Calculated properties

When Mg3CuAl3Ge2 (P-62m) is calculated with PET-OMat-S (machine-learned potential), the cell volume V is 159.2 Å³ and the number of formula units Z is 1.